DFT results

beta-Na$_3$PS$_4$ | r²SCAN | C$_{11}$: 51.3 GPa | C$_{12}$: 14.5 GPa | C$_{44}$: 1.3 GPa
OI$_2$ (I4$_1$/amd) | optB86b-vdW | density of states N(E) averaged over approximately E$_F$ ± 0.4 eV: 0.710 states/eV per atom
Y$_3$ScO (Pm$\bar{3}$m) | r²SCAN | intraband plasma frequency: 2.42 eV | √⟨v_F²⟩: 2.46 ×10⁵ m/s | interconnect figure of merit ρλ: 21.7 ×10⁻¹⁶ Ω m²
Fe$_3$Co$_4$Ga$_2$ (P$\bar{3}$m1) | PBEsol | net magnetization: 1.41 μB per atom
rhombohedral PtCoO$_2$(01$\bar{1}$2)/cubic GaN(110) | r2SCAN+rVV10 with HSE06 band edges (remark: this method failed a lab check: a barrier's change between two metals on one substrate) | n-type Schottky barrier: 1.01 eV | p-type Schottky barrier: 1.99 eV
β-Ga2O3 (C2/m), In on Ga's site next to interstitial Ga | HSE06 | pair binding energy (Fermi level at the host's own trapped hole's level, > 0 is attractive): 0.17 eV | pair binding energy (E$_F$ at midgap, > 0 is attractive): 0.17 eV | pair binding energy (E$_F$ at the CBM, > 0 is attractive): 0.23 eV | pair binding energy (neutral defects, > 0 is attractive): 0.23 eV
CoPdNi$_2$ (R3m), -1.2% biaxial strain in the (0001) plane | PBEsol+DMFT | largest paramagnetic-state d-shell local moment at long times: 1.166 μB | largest instantaneous d-shell moment m$_{inst}$: 1.746 μB | m*/m$_{band}$: 2.579
TlSeO$_4$ (R32) | HSE06 | computed smallest direct band-gap energy E$_g$,dir: 3.78 eV | computed E$_{gap}$ with SO coupling: 2.94 eV | computed smallest direct gap including spin–orbit coupling (SOC): 3.78 eV
orthorhombic MgSiN$_2$, Si 2p3/2 | HSE06 | binding energy with respect to the top of the valence band: 98.64 eV
Hf$_2$Ag (I4/mmm) | PBEsol + SOC | highest phonon energy ħω_max: 21 meV
Sc4InSnN2 (P-6m2) | r²SCAN | D(E$_F$) with spin-orbit interaction: 0.45 per eV per atom
Zr2TiSe3H3I3 (Cm) | r2SCAN+rVV10 (remark: doubtful: it includes the strain energy of another functional's geometry) | heat of formation: -1.12 eV/atom
InGaS2 (P3m1) | LDA (VWN) | electron effective mass: 0.15 m₀
Mg$_2$Cd$_2$S$_3$Se (Amm2) | MN12-SX | computed bandgap energy: 2.57 eV
ScNb$_4$Ru$_5$ (P4/mmm) | r²SCAN | ρ × λ (worst axis): 25.3 ×10⁻¹⁶ Ω m² | transport spin polarisation: -2 %
PbS2 (Pnnm) | MACE-MPA-0 (machine-learned potential) | V/N: 28.5 Å³ per atom